Simulation summary

CaAg4P2 (Cmmm)
functional: PBEsol
lowest optical phonon frequency at Γ (imaginary shown as negative): 76.91 cm^-1

Hf2InAl (I-4m2)
functional: PBEsol
lowest optical phonon frequency at Γ (imaginary shown as negative): 100.4 cm^-1
phonon-induced electrical resistivity parallel to the basal plane at 300 K: 34.65 μΩ-cm
phonon contribution to the c-axis resistivity at 300 K: 21.61 μΩ-cm
e-ph coupling constant: 0.187
electron mean free path (EMFP) at 300 K: 10.93 nm